{"compound": "NaSnAs", "space_group": "P63mc", "method": "PBEsol, at 300 K with vibrations", "volume at 300 K with vibrations by PBEsol [Å³ per atom]": 27.45}
{"compound": "Zr3As2", "space_group": "No. 62", "method": "PBEsol, at 300 K with vibrations", "volume at 300 K with vibrations by PBEsol [Å³ per atom]": 19.76}
{"compound": "NaEr2Hg6", "space_group": "No. 191", "method": "PBEsol, at 300 K with vibrations", "volume at 300 K with vibrations by PBEsol [Å³ per atom]": 23.09}
{"compound": "Ce4PdTl12", "space_group": "No. 229", "method": "PBEsol, at 300 K with vibrations", "volume at 300 K with vibrations by PBEsol [Å³ per atom]": 26.29}
{"compound": "zinc-blende BeS", "space_group": "F-43m", "method": "PBEsol, at 300 K with vibrations", "volume at 300 K with vibrations by PBEsol [Å³ per atom]": 14.33}